Computed values

MoRhPd2 (P4mm)
functional: r2SCAN
elastic constant C11: 401 GPa
elastic constant C12: 112 GPa
elastic constant C13: 155 GPa
elastic constant C33: 327 GPa
elastic constant C44: 110 GPa
elastic constant C66: 52.1 GPa

Cu2GeSeS2 (Imm2)
functional: r2SCAN
elastic constant C11: 127 GPa
elastic constant C12: 37.1 GPa
elastic constant C13: 65.1 GPa
elastic constant C22: 135 GPa
elastic constant C23: 58.7 GPa
elastic constant C33: 104 GPa

RhTe5Y6 (C2/m, monoclinic)
functional: r²SCAN+rVV10
elastic constant C11: 96.3 GPa
elastic constant C12: 27.8 GPa
elastic constant C13: 36.6 GPa
elastic constant C22: 95.8 GPa
elastic constant C23: 35.6 GPa
elastic constant C33: 89.1 GPa

Al3Ca4Sn (Pmm2, orthorhombic)
functional: r2SCAN
elastic constant C44: 18.5 GPa
elastic constant C55: 27.9 GPa
elastic constant C66: 35.0 GPa